## Pt2GeP2S in Pm
HSE06 hybrid DFT results
HSE06 lattice thermal conductivity in the a direction at room temperature from the phonon BTE: 49.60 W m⁻¹ K⁻¹
lattice contribution to the thermal conductivity along b at room temperature (Boltzmann transport, HSE06 hybrid functional): 70.45 W m⁻¹ K⁻¹
HSE06 lattice thermal conductivity κ_lat in the c direction at room temperature from the phonon Boltzmann equation: 50.81 W m⁻¹ K⁻¹
MFP below which phonons contribute 50% of κ_lat at room temperature (HSE06, BTE): 268.9 nm
κ_L,avg (300 K, isotopically pure, BTE, HSE06): 59.54 W m⁻¹ K⁻¹
fraction of the scattering of heat-carrying phonons arising from four-phonon (4ph) processes in an HSE06 Boltzmann transport calculation at room temperature: 2.8 %

## barium yttrium copper selenide (BaYCuSe3) in Cmcm
HSE06 hybrid DFT results
HSE06 lattice thermal conductivity in the a direction at room temperature from the phonon BTE: 2.67 W m⁻¹ K⁻¹
lattice contribution to the thermal conductivity along b at room temperature (Boltzmann transport, HSE06 hybrid functional): 1.17 W m⁻¹ K⁻¹
HSE06 lattice thermal conductivity κ_lat in the c direction at room temperature from the phonon Boltzmann equation: 1.39 W m⁻¹ K⁻¹
MFP below which phonons contribute 50% of κ_lat at room temperature (HSE06, BTE): 13.7 nm
κ_L,avg (300 K, isotopically pure, BTE, HSE06): 1.76 W m⁻¹ K⁻¹
fraction of the scattering of heat-carrying phonons arising from four-phonon (4ph) processes in an HSE06 Boltzmann transport calculation at room temperature: 11.5 %

## LiGeBO4 in I-4
HSE06 hybrid DFT results
HSE06 lattice thermal conductivity in the a direction at room temperature from the phonon BTE: 20.24 W m⁻¹ K⁻¹
lattice contribution to the thermal conductivity along b at room temperature (Boltzmann transport, HSE06 hybrid functional): 20.24 W m⁻¹ K⁻¹
HSE06 lattice thermal conductivity κ_lat in the c direction at room temperature from the phonon Boltzmann equation: 20.36 W m⁻¹ K⁻¹
MFP below which phonons contribute 50% of κ_lat at room temperature (HSE06, BTE): 63.1 nm
κ_L,avg (300 K, isotopically pure, BTE, HSE06): 21.10 W m⁻¹ K⁻¹
fraction of the scattering of heat-carrying phonons arising from four-phonon (4ph) processes in an HSE06 Boltzmann transport calculation at room temperature: 4.2 %

## lead platinum oxide (Pb2PtO6) in Pnnm
HSE06 hybrid DFT results
HSE06 lattice thermal conductivity in the a direction at room temperature from the phonon BTE: 8.80 W m⁻¹ K⁻¹
lattice contribution to the thermal conductivity along b at room temperature (Boltzmann transport, HSE06 hybrid functional): 21.41 W m⁻¹ K⁻¹
HSE06 lattice thermal conductivity κ_lat in the c direction at room temperature from the phonon Boltzmann equation: 13.62 W m⁻¹ K⁻¹
MFP below which phonons contribute 50% of κ_lat at room temperature (HSE06, BTE): 117.3 nm
κ_L,avg (300 K, isotopically pure, BTE, HSE06): 14.66 W m⁻¹ K⁻¹
fraction of the scattering of heat-carrying phonons arising from four-phonon (4ph) processes in an HSE06 Boltzmann transport calculation at room temperature: 5.3 %

## MgGeN2 in P4_12_12
HSE06 hybrid DFT results
HSE06 lattice thermal conductivity in the a direction at room temperature from the phonon BTE: 47.61 W m⁻¹ K⁻¹
lattice contribution to the thermal conductivity along b at room temperature (Boltzmann transport, HSE06 hybrid functional): 47.61 W m⁻¹ K⁻¹
HSE06 lattice thermal conductivity κ_lat in the c direction at room temperature from the phonon Boltzmann equation: 55.28 W m⁻¹ K⁻¹
MFP below which phonons contribute 50% of κ_lat at room temperature (HSE06, BTE): 219.9 nm
κ_L,avg (300 K, isotopically pure, BTE, HSE06): 54.23 W m⁻¹ K⁻¹
fraction of the scattering of heat-carrying phonons arising from four-phonon (4ph) processes in an HSE06 Boltzmann transport calculation at room temperature: 2.2 %

## beta-Ga2Se3
HSE06 hybrid DFT results
HSE06 lattice thermal conductivity in the a direction at room temperature from the phonon BTE: 5.56 W m⁻¹ K⁻¹
lattice contribution to the thermal conductivity along b at room temperature (Boltzmann transport, HSE06 hybrid functional): 4.37 W m⁻¹ K⁻¹
HSE06 lattice thermal conductivity κ_lat in the c direction at room temperature from the phonon Boltzmann equation: 6.03 W m⁻¹ K⁻¹
MFP below which phonons contribute 50% of κ_lat at room temperature (HSE06, BTE): 85.4 nm
κ_L,avg (300 K, isotopically pure, BTE, HSE06): 5.27 W m⁻¹ K⁻¹
fraction of the scattering of heat-carrying phonons arising from four-phonon (4ph) processes in an HSE06 Boltzmann transport calculation at room temperature: 11.0 %
measured: Ga2Se3 (α, F-43m): thermal conductivity = 0.51 W/(m K) (300 K)